Computed values

1. orthorhombic SiSe$_{2}$: PBE+D3 volume of the conventional unit cell 324.4 Å³, number of atoms in the cell 12
2. Fe$_{2}$Al in P$\bar{3}$m1, No. 164: r²SCAN volume of the conventional unit cell (Z = 1) 36.96 Å³
3. Ni$_{5}$AlIn$_{2}$ in Cmmm, No. 65: MACE-MPA-0 (machine-learned potential) volume of the conventional unit cell 216.6 Å³, number of formula units Z 2
4. elpasolite Cs$_{2}$NaScF$_{6}$: r²SCAN volume of the conventional unit cell 685.6 Å³, number of formula units Z 4
5. Mg2SnSiN4 in Pm: GGA-PBEsol volume of the conventional unit cell 98.50 Å³, number of atoms in the cell 8
6. Cs$_{2}$GeCl$_{5}$Br in I4mm, No. 107: HSE volume of the conventional unit cell (Z = 2) 592.2 Å³, volume per atom 32.90 Å³
7. Sc$_{2}$InN$_{3}$ in P$\bar{3}$m1, No. 164: GGA-PBEsol volume of the conventional unit cell 69.58 Å³, number of formula units Z 1
8. Al$_{4}$P$_{2}$AsSb in Pmm2, No. 25: GFN1-xTB (tight binding) volume of the conventional unit cell 177.6 Å³, number of formula units Z 1
9. TiPd$_{2}$Al$_{3}$ in P4/mmm, No. 123: r²SCAN volume of the conventional unit cell (6 atoms) 89.16 Å³
10. Cd$_{5}$ZnTe$_{3}$SSe$_{2}$ in Cm, No. 8: r²SCAN volume of the conventional unit cell 724.2 Å³, number of atoms in the cell 24
11. Ca$_{3}$ZnAl$_{3}$Ge$_{2}$ in P$\bar{6}$2m, No. 189: SOGGA volume of the conventional unit cell (9 atoms) 181.9 Å³
12. AgAlCl$_{3}$I in P1, No. 1: GGA-PBEsol volume of the conventional unit cell 186.2 Å³, number of atoms in the cell 6